Simulation summary

Within r²SCAN+rVV10, PtAgBi6 in R-3, rhombohedral is found to have a bulk modulus of 48 GPa.